Experiment gives SiC (4H, P63mc) at ambient pressure a refractive index of 2.6. At the G0W0+BSE level, 4H-silicon carbide (at 5 GPa) shows a refractive index at 589 nm with excitons of 2.590.